compound & symmetry & case & method & remark & result & expt. \\
\hline
tetragonal NbRh & P4/mmm, no. 123 & (101) facet, thickness t = 11.4 Å & PBEsol+DMFT & doubtful: the cells may differ in a second way, such as a distortion that only some of them made, so their differences needn't come from the stated change & electronic heat capacity coefficient γ 3.820 mJ/(mol K²) & - \\
Sr3PBr3 & I4132 & - & r2SCAN+rVV10 & - & vibrational entropy (50 K) 47.6 J/(mol K); vibrational entropy (100 K) 123.9 J/(mol K); vibrational entropy (200 K) 228.2 J/(mol K); vibrational entropy (298 K) 294.7 J/(mol K); vibrational entropy (600 K) 414.4 J/(mol K); vibrational entropy (1000 K) 503.3 J/(mol K) & - \\
monoclinic Pd₂Co₂Ni₂Si₂Ge & Pm, no. 6 & - & PBEsol+DMFT & - & electronic heat capacity coefficient γ 19.143 mJ/(mol K²) & - \\
hexagonal Hf₂Be₁₇ & P6₃/mmc, no. 194 & - & r²SCAN & - & energy above hull 0.0 meV/atom; cohesive energy 4.31 eV/atom; states at Fermi level 0.13 per eV per atom; unenhanced Sommerfeld coefficient 6.1 mJ/(mol K²); density 4.83 g/cm³; formation energy with spin-orbit coupling -0.243 eV/atom & Hf2Be17 (phase not stated): density 4.78 g/cm³ (X-ray) \\
Y6SnP2Se3 & C2/m & - & r²SCAN & - & energy above hull 30 meV/atom; cohesive energy 5.36 eV/atom; states at Fermi level 0.32 per eV per atom; unenhanced Sommerfeld coefficient 9.0 mJ/(mol K²); density 5.31 g/cm³; formation energy with spin-orbit coupling -1.828 eV/atom & - \\
orthorhombic Sr₅As₂OSe & Cmc2₁, no. 36 & - & r2SCAN+rVV10 & - & isochoric heat capacity (50 K) 90.9 J/(mol K); isochoric heat capacity (100 K) 162.0 J/(mol K); isochoric heat capacity (200 K) 202.5 J/(mol K); isochoric heat capacity (298 K) 213.3 J/(mol K); isochoric heat capacity (600 K) 221.4 J/(mol K); isochoric heat capacity (1000 K) 223.2 J/(mol K) & - \\
orthorhombic Ti₃AlN & Cmcm, no. 63 & - & r²SCAN & - & energy above hull 0.0 meV/atom; cohesive energy 5.57 eV/atom; states at Fermi level 0.55 per eV per atom; unenhanced Sommerfeld coefficient 6.50 mJ/(mol K²); density 4.44 g/cm³ & - \\
Y5Ge2O12 & C2/m & - & r²SCAN & - & energy above hull 36 meV/atom; cohesive energy 6.44 eV/atom; states at Fermi level 0.44 per eV per atom; unenhanced Sommerfeld coefficient 19.6 mJ/(mol K²); density 5.38 g/cm³ & - \\
orthorhombic CuPt₃O₆ & Cmmm, no. 65 & - & r²SCAN & - & energy above hull 0.0 meV/atom; cohesive energy 4.45 eV/atom; states at Fermi level 0.16 per eV per atom; unenhanced Sommerfeld coefficient 3.7 mJ/(mol K²); density 11.06 g/cm³; formation energy with spin-orbit coupling -0.664 eV/atom & - \\
tetragonal Y₂MoO₆ & I4₁/acd, no. 142 & - & r²SCAN & - & isochoric heat capacity (50 K) 28.8 J/(mol K); isochoric heat capacity (100 K) 74.7 J/(mol K); isochoric heat capacity (200 K) 137.7 J/(mol K); isochoric heat capacity (298 K) 171.0 J/(mol K); isochoric heat capacity (600 K) 207.0 J/(mol K); isochoric heat capacity (1000 K) 217.8 J/(mol K) & - \\
tetragonal SrInAlTe₄ & P4/nbm, no. 125 & - & r2SCAN+rVV10 & - & vibrational entropy (50 K) 58.1 J/(mol K); vibrational entropy (100 K) 135.1 J/(mol K); vibrational entropy (200 K) 237.3 J/(mol K); vibrational entropy (298 K) 303.1 J/(mol K); vibrational entropy (600 K) 422.8 J/(mol K); vibrational entropy (1000 K) 511.0 J/(mol K) & - \\
Ta5Nb2Fe & Pbam & - & r²SCAN & - & energy above hull 57 meV/atom; cohesive energy 7.14 eV/atom; states at Fermi level 0.93 per eV per atom; unenhanced Sommerfeld coefficient 17.60 mJ/(mol K²); density 13.84 g/cm³; formation energy with spin-orbit coupling 0.023 eV/atom & - \\
hexagonal Y₂Ni₂Te & P-6m2, no. 187 & - & PBEsol+DMFT & - & electronic heat capacity coefficient γ 15.575 mJ/(mol K²) & - \\
TiO & P-62m & - & PBEsol+DMFT & - & electronic heat capacity coefficient γ 0.522 mJ/(mol K²) & - \\
rhombohedral TlCu₂HgBr₆ & R-3, no. 148 & - & r2SCAN+rVV10 & - & energy above hull 103 meV/atom; cohesive energy 2.49 eV/atom; states at Fermi level 0.63 per eV per atom; unenhanced Sommerfeld coefficient 15.0 mJ/(mol K²); density 5.67 g/cm³; formation energy with spin-orbit coupling -0.446 eV/atom & - \\
monoclinic HfPd₅Pt₆ & P2/m, no. 10 & - & r²SCAN & - & energy above hull 11 meV/atom; cohesive energy 5.48 eV/atom; states at Fermi level 1.16 per eV per atom; unenhanced Sommerfeld coefficient 32.8 mJ/(mol K²); density 16.89 g/cm³; formation energy with spin-orbit coupling -0.392 eV/atom & - \\
Sc6Ir5Ag & Immm & - & r²SCAN & - & energy above hull 19 meV/atom; cohesive energy 6.20 eV/atom; states at Fermi level 0.38 per eV per atom; unenhanced Sommerfeld coefficient 10.7 mJ/(mol K²); density 10.88 g/cm³; formation energy with spin-orbit coupling -0.962 eV/atom & - \\
triclinic Zr₃V₄Fe₂ & P-1, no. 2 & - & r²SCAN & - & energy above hull 1 meV/atom; cohesive energy 5.08 eV/atom; states at Fermi level 0.79 per eV per atom; unenhanced Sommerfeld coefficient 16.83 mJ/(mol K²); density 6.79 g/cm³ & - \\
orthorhombic YCu₂ & Imma, no. 74 & - & r²SCAN & - & superconducting gap 0.11 meV; London penetration depth 56 nm; coherence length 550 nm; Sommerfeld coefficient with phonon enhancement 6.6 mJ/(K² mol of formula units); states of both spins at Fermi level 0.62 per eV per atom; plasma energy 4.3 eV & Sommerfeld coefficient 6.69 mJ/(mol K²) (polycrystal, heat capacity fit) \\
epsilon-Ti₂N & - & - & r²SCAN & - & heat capacity at constant pressure at 300 K 59.4 J/(mol K); specific heat at 300 K 0.540 J/(g K); electrons part of heat capacity 0.9 J/(mol K) & - \\
orthorhombic LaCoNiAs₂ & F222, no. 22 & - & PBEsol+DMFT & - & electronic heat capacity coefficient γ 18.420 mJ/(mol K²) & - \\
rhombohedral LaYAs₂ & R-3m, no. 166 & - & r2SCAN+rVV10 & - & energy above hull 12 meV/atom; cohesive energy 5.49 eV/atom; states at Fermi level 0.06 per eV per atom; unenhanced Sommerfeld coefficient 0.56 mJ/(mol K²); density 5.83 g/cm³ & - \\
monoclinic Y₂AuZn & Pm, no. 6 & - & r²SCAN & - & energy above hull 20 meV/atom; cohesive energy 3.94 eV/atom; states at Fermi level 0.68 per eV per atom; unenhanced Sommerfeld coefficient 6.44 mJ/(mol K²); density 7.77 g/cm³; formation energy with spin-orbit coupling -0.678 eV/atom & - \\
monoclinic Sr₂ScF₇ & P2₁/c, no. 14 & - & r²SCAN & - & isochoric heat capacity (50 K) 39 J/(mol K); isochoric heat capacity (100 K) 107 J/(mol K); isochoric heat capacity (200 K) 187 J/(mol K); isochoric heat capacity (298 K) 217 J/(mol K); isochoric heat capacity (600 K) 240 J/(mol K); isochoric heat capacity (1000 K) 246 J/(mol K) & - \\